Computed values

Within DFT-r2SCAN, LiCrSe2 [P63mc] is found to have a largest atomic moment of 2.95 μB, a magnetisation of 0.47 T and a lead of parallel spins over the best other order of 1 meV per magnetic atom. Within DFT-r2SCAN, LiIrO₃ [#51] is found to have a largest atomic moment of 0.50 μB, a magnetisation of 0.00 T, a size of the spin polarisation at Fermi level of 0.0 % and a lead of parallel spins over the best other order of -12 meV per magnetic atom. Within DFT-r2SCAN, La₂TiVO₆ [#148] is found to have a largest atomic moment of 1.86 μB, a magnetisation of 0.00 T and a lead of parallel spins over the best other order of -41 meV per magnetic atom. Within r²SCAN+U, CdFeF4 [I4/mcm] is found to have a largest atomic moment of 3.48 μB, a magnetisation of 0.00 T and a lead of parallel spins over the best other order of -2.6 meV per magnetic atom. Na₂LaFeO₆ [#11] was studied in r²SCAN+U (remark: the magnetic order is undecided), where its largest atomic moment equals 2.30 μB and its magnetisation equals 0.45 T. Within r²SCAN+U, CoWO₄·H₂O [#15] is found to have a largest atomic moment of 2.59 μB, a magnetisation of 0.00 T and a lead of parallel spins over the best other order of -6 meV per magnetic atom. Within DFT-r2SCAN, KFeP [P63/mmc] is found to have a largest atomic moment of 2.98 μB, a magnetisation of 0.00 T and a lead of parallel spins over the best other order of -218 meV per magnetic atom. Within DFT-r2SCAN, Co₂H [#164] is found to have a largest atomic moment of 1.72 μB, a magnetisation of 1.69 T, a size of the spin polarisation at Fermi level of 64 % and a lead of parallel spins over the best other order of 94 meV per magnetic atom.